Simulation summary

We ran MACE-MPA-0+D3(BJ) (machine-learned potential) on NaCa2AsO (P4/mmm) and found that its shear modulus (VRH average) is 43.02 GPa, its VRH-averaged elastic modulus E is 105.4 GPa, its elastic tensor component C11 is 128.8 GPa, its elastic tensor component C12 is 42.60 GPa, its elastic tensor component C13 is 26.60 GPa and its elastic tensor component C33 is 127.8 GPa. We ran PET-MAD-S 1.6 (machine-learned potential) on ordered Ta0.5Nb0.5N (#7) and found that its shear modulus (VRH average) is 222.8 GPa, its VRH-averaged elastic modulus E is 526.4 GPa, its Poisson's ratio (Hill) is 0.181, its longitudinal wave velocity of the polycrystalline aggregate is 7.038 km/s, its transverse sound velocity v_t of the polycrystalline aggregate is 4.390 km/s and its Debye temperature Θ_D from the average sound velocity is 650.7 K. We ran MACE-MPA-0 (machine-learned potential) on Nb2TaSi2 (#127) and found that its shear modulus (VRH average) is 128.6 GPa, its VRH-averaged elastic modulus E is 325.1 GPa, its elastic tensor component C11 is 383.1 GPa, its elastic tensor component C12 is 159.1 GPa, its elastic tensor component C13 is 159.4 GPa and its elastic tensor component C33 is 347.6 GPa. We ran GGA-PBEsol on PdY3Mg3Si2 (#189) and found that its shear modulus (VRH average) is 52.87 GPa, its VRH-averaged elastic modulus E is 129.4 GPa, its elastic tensor component C11 is 136.0 GPa, its elastic tensor component C12 is 37.81 GPa, its elastic tensor component C13 is 58.08 GPa and its elastic tensor component C33 is 124.4 GPa. When Bi2CaLi2Na2 (#166) is calculated with GGA-PBEsol, the shear modulus (VRH average) is 18.85 GPa, the VRH-averaged elastic modulus E is 45.53 GPa, the elastic tensor component C11 is 57.30 GPa, the elastic tensor component C12 is 11.64 GPa and the elastic tensor component C13 is 13.90 GPa. When SnNbTa (#107) is calculated with PET-MAD-S 1.6 (machine-learned potential), the shear modulus (VRH average) is 72.96 GPa, the VRH-averaged elastic modulus E is 189.9 GPa, the elastic tensor component C11 is 225.3 GPa, the elastic tensor component C12 is 131.5 GPa, the elastic tensor component C13 is 113.9 GPa and the elastic tensor component C33 is 267.2 GPa. We ran GGA-PBEsol on GaN (Cmc21) and found that its shear modulus (VRH average) is 108.2 GPa, its VRH-averaged elastic modulus E is 272.4 GPa, its elastic tensor component C11 is 345.5 GPa, its elastic tensor component C12 is 127.4 GPa, its elastic tensor component C13 is 91.47 GPa and its elastic tensor component C33 is 383.9 GPa. Experiment gives GaN (P63mc) a Young's modulus of 323 GPa (single crystal, 298 K). Experiment gives GaN (wurtzite, P63mc) a shear modulus of 121 GPa (single crystal, indentation). We ran GGA-PBEsol on TaCrMg2N4 (#10) and found that its shear modulus (VRH average) is 159.6 GPa, its VRH-averaged elastic modulus E is 383.2 GPa, its maximum spin magnetic moment on a single atom is 2.411 μB, its Poisson's ratio (Hill) is 0.200, its longitudinal wave velocity of the polycrystalline aggregate is 7.721 km/s and its transverse sound velocity v_t of the polycrystalline aggregate is 4.726 km/s. We ran SevenNet-l3i5 (machine-learned potential) on PbGaCa (#194) and found that its shear modulus (VRH average) is 9.77 GPa, its VRH-averaged elastic modulus E is 27.03 GPa, its elastic tensor component C11 is 57.38 GPa, its elastic tensor component C12 is 42.90 GPa, its elastic tensor component C13 is 30.55 GPa and its elastic tensor component C33 is 39.83 GPa. We ran PET-OMat-S (machine-learned potential) on Hf3Sc3Ru4Ga2 (I4/mmm) and found that its shear modulus (VRH average) is 71.73 GPa, its VRH-averaged elastic modulus E is 181.9 GPa, its highest Gamma-point phonon wavenumber of the calculated cell is 272.7 1/cm, its formation energy referenced to the P4/mmm phases of Sc3Ru2Ga and Hf3Ru2Ga is -47.02 meV per atom, its Poisson's ratio (Hill) is 0.268 and its longitudinal wave velocity of the polycrystalline aggregate is 4.853 km/s. We ran EAM (force field) on Fe9Co2Pd (P4/mmm) and found that its shear modulus (VRH average) is 73.10 GPa, its VRH-averaged elastic modulus E is 193.3 GPa, its elastic tensor component C11 is 314.6 GPa, its elastic tensor component C12 is 79.07 GPa, its elastic tensor component C13 is 156.5 GPa and its elastic tensor component C33 is 220.5 GPa. We ran HSE on SnCaTe2 (#123) and found that its shear modulus (VRH average) is 25.38 GPa, its VRH-averaged elastic modulus E is 63.43 GPa, its elastic tensor component C11 is 78.32 GPa, its elastic tensor component C12 is 40.37 GPa, its elastic tensor component C13 is 10.24 GPa and its elastic tensor component C33 is 101.4 GPa. When Pb2CoMn3V2 (#160) is calculated with MACE-MPA-0 (machine-learned potential), the shear modulus (VRH average) is 33.68 GPa, the VRH-averaged elastic modulus E is 90.49 GPa, the elastic tensor component C11 is 157.7 GPa, the elastic tensor component C12 is 73.57 GPa, the elastic tensor component C13 is 55.57 GPa and the elastic tensor component C33 is 181.7 GPa. When KSbTe2 (#166) is calculated with PET-OMat-S (machine-learned potential), the shear modulus (VRH average) is 14.87 GPa, the VRH-averaged elastic modulus E is 37.45 GPa, the elastic tensor component C11 is 49.20 GPa, the elastic tensor component C12 is 12.89 GPa, the elastic tensor component C13 is 17.24 GPa and the elastic tensor component C33 is 40.29 GPa. We ran MEAM (force field) on NiCo8Fe2Mn (#35) and found that its shear modulus (VRH average) is 79.08 GPa, its VRH-averaged elastic modulus E is 209.3 GPa, its Poisson's ratio (Hill) is 0.324, its longitudinal wave velocity of the polycrystalline aggregate is 5.956 km/s, its transverse sound velocity v_t of the polycrystalline aggregate is 3.042 km/s and its Debye temperature Θ_D from the average sound velocity is 452.4 K. We ran MACE-MPA-0 (machine-learned potential) on Cu2GeTe3 (Cm) (Cm order) and found that its shear modulus (VRH average) is 13.63 GPa, its VRH-averaged elastic modulus E is 36.87 GPa, its highest Gamma-point phonon wavenumber of the calculated cell is 194.1 1/cm, its E − E(Imm2 ordering) is 30.13 meV per atom, its Poisson's ratio (Hill) is 0.352 and its longitudinal wave velocity of the polycrystalline aggregate is 3.220 km/s. When Al8P4As3Sb (#156) is calculated with GFN1-xTB (tight binding), the shear modulus (VRH average) is 18.24 GPa, the VRH-averaged elastic modulus E is 50.27 GPa, the elastic tensor component C11 is 100.3 GPa, the elastic tensor component C12 is 67.09 GPa, the elastic tensor component C13 is 36.99 GPa and the elastic tensor component C33 is 137.2 GPa. We ran MACE-MPA-0 (machine-learned potential) on AuCu2Ag5 (#1) and found that its shear modulus (VRH average) is 26.69 GPa, its VRH-averaged elastic modulus E is 73.15 GPa, its highest Gamma-point phonon wavenumber of the calculated cell is 174.9 1/cm, its E − E(Pmm2 ordering) is 10.46 meV per atom, its Poisson's ratio (Hill) is 0.370 and its longitudinal wave velocity of the polycrystalline aggregate is 3.464 km/s. We ran PET-OMAD-S (machine-learned potential) on ordered In3Se1.5S0.5 (#6) and found that its shear modulus (VRH average) is 16.35 GPa, its VRH-averaged elastic modulus E is 43.31 GPa, its highest Gamma-point phonon wavenumber of the calculated cell is 176.4 1/cm, its formation energy referenced to the R-3m phases of In3Se2 and In3S2 is 2.987 meV per atom, its Poisson's ratio (Hill) is 0.325 and its longitudinal wave velocity of the polycrystalline aggregate is 3.158 km/s. We ran PET-OMat-S+D3(BJ) (machine-learned potential) on FeCaOSe (#4) (remark: doubtful) and found that its shear modulus (VRH average) is 39.78 GPa, its VRH-averaged elastic modulus E is 99.60 GPa, its Poisson's ratio (Hill) is 0.252, its longitudinal wave velocity of the polycrystalline aggregate is 5.242 km/s, its transverse sound velocity v_t of the polycrystalline aggregate is 3.018 km/s and its Debye temperature Θ_D from the average sound velocity is 379.7 K. When Ni5Fe (#65) is calculated with EAM (force field), the shear modulus (VRH average) is 75.21 GPa, the VRH-averaged elastic modulus E is 196.1 GPa, the Poisson's ratio (Hill) is 0.304, the longitudinal wave velocity of the polycrystalline aggregate is 5.516 km/s, the transverse sound velocity v_t of the polycrystalline aggregate is 2.928 km/s and the Debye temperature Θ_D from the average sound velocity is 437.8 K. We ran GGA-PBEsol on CdAgCuGeS2Te2 (#1) and found that its shear modulus (VRH average) is 19.64 GPa, its VRH-averaged elastic modulus E is 52.97 GPa, its highest Gamma-point phonon wavenumber of the calculated cell is 337.0 1/cm, its formation energy referenced to the C2 phases of Cu2CdGeS2Te2 and Ag2CdGeS2Te2 is -0.731 meV per atom, its Poisson's ratio (Hill) is 0.348 and its longitudinal wave velocity of the polycrystalline aggregate is 3.856 km/s. When Ba3GeO5 (#215) is calculated with GGA-PBEsol, the shear modulus (VRH average) is 24.67 GPa, the VRH-averaged elastic modulus E is 66.97 GPa, the elastic tensor component C11 is 101.8 GPa, the elastic tensor component C12 is 66.47 GPa and the elastic tensor component C44 is 30.83 GPa. We ran PET-OMat-S (machine-learned potential) on SnCGeSi5 (#25) and found that its shear modulus (VRH average) is 48.54 GPa, its VRH-averaged elastic modulus E is 121.3 GPa, its highest Gamma-point phonon wavenumber of the calculated cell is 657.4 1/cm, its formation energy referenced to the Pmm2 phases of Sn2GeSi5 and C2GeSi5 is 140.4 meV per atom, its Poisson's ratio (Hill) is 0.250 and its empirical Vickers hardness estimate is 7.329 GPa. We ran GGA-PBEsol on Zr3Ba4O10 (#139) and found that its shear modulus (VRH average) is 75.87 GPa, its VRH-averaged elastic modulus E is 192.6 GPa, its elastic tensor component C11 is 280.3 GPa, its elastic tensor component C12 is 70.00 GPa and its elastic tensor component C13 is 75.55 GPa. We ran rVV10 on C12H18Cd2Cl4N6Te2 (P-1) and found that its shear modulus (VRH average) is 4.92 GPa, its VRH-averaged elastic modulus E is 13.26 GPa and its Poisson's ratio (Hill) is 0.347. We ran HSE on NiLi4N2 (#71) (remark: not the ground state) and found that its shear modulus (VRH average) is 27.09 GPa, its VRH-averaged elastic modulus E is 69.43 GPa, its maximum spin magnetic moment on a single atom is 1.355 μB, its Poisson's ratio (Hill) is 0.281, its longitudinal wave velocity of the polycrystalline aggregate is 6.378 km/s and its transverse sound velocity v_t of the polycrystalline aggregate is 3.518 km/s. When SrCuInS3 (Cmcm) is calculated with MACE-MPA-0 (machine-learned potential), the shear modulus (VRH average) is 13.19 GPa, the VRH-averaged elastic modulus E is 36.41 GPa, the Poisson's ratio (Hill) is 0.380, the longitudinal wave velocity of the polycrystalline aggregate is 3.799 km/s, the transverse sound velocity v_t of the polycrystalline aggregate is 1.672 km/s and the Debye temperature Θ_D from the average sound velocity is 202.9 K. We ran PET-OMat-S (machine-learned potential) on Ni2PtCo5 (#8) and found that its shear modulus (VRH average) is 96.88 GPa, its VRH-averaged elastic modulus E is 249.0 GPa, its Poisson's ratio (Hill) is 0.285, its longitudinal wave velocity of the polycrystalline aggregate is 5.440 km/s, its transverse sound velocity v_t of the polycrystalline aggregate is 2.984 km/s and its Debye temperature Θ_D from the average sound velocity is 437.8 K. We ran PET-MAD-S 1.6 (machine-learned potential) on K3FrCl4 (#65) and found that its shear modulus (VRH average) is 9.81 GPa, its VRH-averaged elastic modulus E is 24.63 GPa, its Poisson's ratio (Hill) is 0.255, its longitudinal wave velocity of the polycrystalline aggregate is 3.238 km/s, its transverse sound velocity v_t of the polycrystalline aggregate is 1.857 km/s and its Debye temperature Θ_D from the average sound velocity is 187.4 K. We ran MACE-MPA-0 (machine-learned potential) on PdNiFe2Te8 (#12) and found that its shear modulus (VRH average) is 15.59 GPa, its VRH-averaged elastic modulus E is 41.04 GPa, its Poisson's ratio (Hill) is 0.316, its longitudinal wave velocity of the polycrystalline aggregate is 2.827 km/s, its transverse sound velocity v_t of the polycrystalline aggregate is 1.466 km/s and its Debye temperature Θ_D from the average sound velocity is 167.6 K. When Zn7S6Se (R3m) is calculated with Stillinger-Weber (force field), the shear modulus (VRH average) is 25.49 GPa, the VRH-averaged elastic modulus E is 69.26 GPa, the elastic tensor component C11 is 115.0 GPa, the elastic tensor component C12 is 63.11 GPa, the elastic tensor component C13 is 63.47 GPa and the elastic tensor component C33 is 125.2 GPa.